DFT results

At the r2SCAN level, Y₂NiIrGa₄ [Amm2] shows a unit cell volume of 284.3 Å³, a number of formula units Z of 2 and a volume per atom of 17.77 Å³. According to PBEsol, LaZnAuAg [R3m] has a unit cell volume (hexagonal axes) of 258.2 Å³, a number of atoms in the cell of 12 and a volume per atom of 21.51 Å³. According to r2SCAN, TlDyTe₄ [P4/nbm] has a unit cell volume (12 atoms) of 404.4 Å³. According to OFR2, Ti₄AlC₂S [P6̄m2] has a unit cell volume of 104.5 Å³ and a number of formula units Z of 1. At the MACE-MPA-0 (machine-learned potential) level, TaNbAl₆ [Cmmm] shows a unit cell volume of 245.3 Å³, a number of formula units Z of 2 and a volume per atom of 15.33 Å³. According to r2SCAN, Ga3BSb4 [R3m] has a unit cell volume (hexagonal axes) of 626.9 Å³ and a number of atoms in the cell of 24. At the r2SCAN level, schiavinatoite (NbBO₄) shows a unit cell volume (24 atoms) of 213.1 Å³. According to HSE06, PdIr₂Si₂ [P3̄m1] has a unit cell volume of 71.40 Å³ and a number of atoms in the cell of 5. At the rVV10 level, HfTeS₄ [C2/m] shows a unit cell volume of 289.0 Å³ and a number of atoms in the cell of 12. According to r2SCAN, Ba2SrTeO6 [C2/m] has a unit cell volume (20 atoms) of 318.2 Å³ and a volume per atom of 15.91 Å³. According to r2SCAN, NbSi [Cmcm] has a unit cell volume (Z = 4) of 122.7 Å³. According to PET-OMat-S (machine-learned potential), Y₂ZrIr₃ [P3̄m1] has a unit cell volume (Z = 1) of 116.8 Å³. At the PBE level, Lu₃CuS₃Te₂ [P6̄2m] shows a unit cell volume of 327.7 Å³ and a number of formula units Z of 1. According to r²SCAN+rVV10, Ag₂MgGeTe₄ [R3̄m] has a unit cell volume (hexagonal axes) of 600.5 Å³ and a number of atoms in the cell of 24. According to PBEsol, D023 Pd₃In has a unit cell volume (Z = 4) of 250.3 Å³. According to rVV10, C₃₄H₃₀N₄S₂ [P1̄] (remark: doubtful: the cell isn't fully relaxed) has a unit cell volume (70 atoms) of 670.1 Å³ and a volume per atom of 9.573 Å³. According to revPBE0, ordered SnSe₀.₂Te₀.₈ [C2/m] has a unit cell volume (20 atoms) of 634.0 Å³. At the EAM (force field) level, Pt₅Al [P4/mmm] shows a unit cell volume (Z = 1) of 90.67 Å³ and a volume per atom of 15.11 Å³. According to revPBE, TiMoCo₄ [F4̄3m] has a unit cell volume (24 atoms) of 294.7 Å³. According to PBEsol, Zr3C2N [P-3m1] has a unit cell volume (Z = 1) of 74.67 Å³. At the PET-OMAD-S (machine-learned potential) level, Ga₃B₃As₂Sb₄ [Cm] shows a unit cell volume (24 atoms) of 501.9 Å³ and a volume per atom of 20.91 Å³. At the GFN1-xTB (tight binding) level, ordered Ga₀.₅Al₀.₅As [Pmn2₁] shows a unit cell volume (8 atoms) of 182.4 Å³ and a volume per atom of 22.80 Å³. At the PBE level, LuIr₇ [Fm3̄m] shows a unit cell volume of 487.7 Å³ and a number of formula units Z of 4. At the r2SCAN level, Cd4SnSTe2Se2 [C2/m] shows a unit cell volume of 509.4 Å³, a number of formula units Z of 2 and a volume per atom of 25.47 Å³.